DFT results

## C1 Ga3 Ta2 Zr3 (10-10) [P6_3/mcm, no. 193]
PBEsol results
work function Φ: 4.98 eV

## K2Cu2TeO6 [C2/m]
r2SCAN results
electron band mass: 20.00 m₀

## Ag2 Ba1 S3 Se1 Sn1 [P1, no. 1], silver vacancy, at (0, 0, 0) on Wyckoff site 1a, growth optimized to form this defect
r2SCAN+rVV10 with HSE06 band edges results
ΔHf (EF = E_VBM + Eg/2): -0.31 eV

## Bi1 Ca1 Pt4 [F-43m, no. 216]
r2SCAN results
ε2^inter(0.5 eV): 28
ε2^inter(0.75 eV): 68
ε2^inter(1 eV): 93
ε2^inter(1.25 eV): 40
ε2^inter(1.5 eV): 26
ε2^inter(2 eV): 16

## orthorhombic barium titanate, substitutional potassium impurity at the barium site, Δμ at the growth limit of lowest defect ΔHf
r2SCAN with HSE06 band edges results
remark: further charges may be stable; By its imaginary polar vibration the perfect crystal would distort at 0 K, and these numbers are for the undistorted form
ΔEf(q = -1) with the Fermi energy at the VBM: 1.91 eV

## Al2 Fe1 Hf2 V1 [Amm2, no. 38]
r2SCAN results
elastic shear modulus: 79 GPa
modulus of elasticity in tension: 196 GPa

## Ca3 Cu3 Zn1 [Cmcm, no. 63]
r2SCAN results
mean atoms-in-molecules (AIM) charge on Ca: 1.29 e
mean atoms-in-molecules (AIM) charge on Cu: -1.08 e
mean atoms-in-molecules (AIM) charge on Zn: -0.63 e

## glassy Zr0.43Si0.29Y0.28O1.86
r2SCAN+rVV10 results
remark: a learned potential made the glass
ε∞: 3.68
static relative permittivity: 16.6

## F3 Fe1 H9 N3 [P2_1/c, no. 14]
r2SCAN+U+rVV10 results
NN N–H separation: 1.02 Å
NN H–F separation: 1.80 Å
NN Fe–F separation: 1.93 Å

## SrRhCu2 [Pmmn]
r2SCAN results
E_f: -0.12 eV per atom

## Al1 C1 La2 Y1 [P4/mmm, no. 123]
r2SCAN results
remark: metallic, and in good metals electrons carry most of the heat
K/μ: 1.44
compressional wave velocity: 4.94 km s⁻¹
speed of sound (transverse waves): 2.96 km s⁻¹
mean sound speed: 3.28 km s⁻¹
θD: 326 K
amorphous limit of the lattice thermal conductivity: 0.67 W m-1 K-1

## Mo2 Nb1 V1 W1 [P2_1/m, no. 11]
r2SCAN results
mean atoms-in-molecules (AIM) charge on Nb: 0.49 e
mean atoms-in-molecules (AIM) charge on V: 0.66 e
mean atoms-in-molecules (AIM) charge on W: -0.61 e
mean atoms-in-molecules (AIM) charge on Mo: -0.27 e

## In1 S3 Si1 [R-3, no. 148], temperature: 300
r2SCAN+rVV10 results
phonon thermal conductivity κph in the direction where it is highest, from the Boltzmann equation with r2SCAN at 300 K: 6.67 W m-1 K-1
isotopically pure average lattice thermal conductivity at 300 K (r2SCAN, BTE): 5.21 W m-1 K-1
relative weight of four-phonon processes in the scattering of heat-conducting phonons at 300 K (r2SCAN Boltzmann transport): 5.8 %
phonon mean free path at which the normalized cumulative κL reaches 0.5 (BTE with r2SCAN, T = 300 K): 88.2 nm
lattice contribution to the thermal conductivity along a at 300 K (Boltzmann transport, r2SCAN functional): 6.67 W m-1 K-1
lattice thermal conductivity along the b axis at 300 K (BTE, r2SCAN): 6.67 W m-1 K-1

## C2 N2 Ni1 S1 Se1 [Cm, no. 8], uniaxially strained by +3% along [010], zero transverse strain
r2SCAN+rVV10 results
lowest q = 0 optical phonon frequency ν_opt (minus sign if imaginary): 109.6 1/cm

## baddeleyite-type hafnium oxide, complex formed by a substitutional niobium impurity at the hafnium site and a substitutional silicon impurity at the hafnium site
r2SCAN results
(1+/2+) defect level above the top of the valence band: -0.13 eV
(0/1+) defect level above the top of the valence band: 3.44 eV
(1-/0) defect level above the top of the valence band: 3.64 eV
(2-/1-) defect level above the top of the valence band: 4.07 eV
(3-/2-) defect level above the top of the valence band: 4.52 eV

## Cs1 F6 Pb1 Tl1 [P312, no. 149]
r2SCAN results
splitting of the top two valence bands: 1.26 eV

## Hg7 S5 Te2 [R3m, no. 160]
PET-MAD-S 1.6 (machine-learned potential) results
E_f: -0.19 eV per atom

## Ba5 Nb2 O10 (110) [Cmc2_1, no. 36], terminated by half a plane of Ba4O2, with O beneath, from the bulk band edges
r2SCAN results
surface ionisation energy: 3.59 eV

## Ge5 S1 Se3 Te1 [R3m, no. 160], under biaxial strain of +1% in the (0001) plane
r2SCAN results
lowest q = 0 optical phonon frequency ν_opt (minus sign if imaginary): 34.84 1/cm

## Ge1 Pt3 Si2 Ti3 [Imm2, no. 44]
r2SCAN results
lowest q = 0 optical phonon frequency ν_opt (minus sign if imaginary): 102.9 1/cm
mean phonon thermal conductivity κph at a temperature of 300 K: 22.70 W m-1 K-1
average κL at 300 K (isotopically pure): 23.23 W m-1 K-1

## ZrCu [P21/m]
r2SCAN results
bulk elastic modulus: 125 GPa
lab value: ZrCu (amorphous): bulk modulus 101.2 GPa (metallic glass)

## Cd1 In2 Se2 Te2 [P1, no. 1]
r2SCAN+rVV10 results
Cd 4d orbital occupancy per atom: 10
centre of gravity of the occupied Cd 4d states with respect to the top of the valence band: -8.20 eV
In 5s orbital occupancy per atom: 1.1
centre of gravity of the occupied In 5s states with respect to the top of the valence band: -5.85 eV
In 5p orbital occupancy per atom: 1.7
Te 5s orbital occupancy per atom: 1.8

## Mo1 O7 Te2 (001) [P2_1/c, no. 14]
r2SCAN results
surface formation energy: 0.33 J/m^2

## Na2 Ni2 S4 Ti1 [C2/m, no. 12]
HSE06 results
theoretical electronic band gap: 0.92 eV